First-principles data

Within r2SCAN, orthorhombic KAg₃O₂ [Ibam, no. 72] is found to have a per-atom electron population of the occupied K(3p) states of 5.9, an occupied K 3p band centre relative to the VBM of -13.40 eV, a per-atom electron population of the occupied Ag(4d) states of 9.7, an occupied Ag 4d band centre relative to the VBM of -3.54 eV, a per-atom electron population of the occupied O(2p) states of 5.1 and an occupied O 2p band centre relative to the VBM of -3.30 eV.
Within r2SCAN, FeCo2ZnC [C2/m] is found to have a N(E_F) of 0.33 per eV per atom.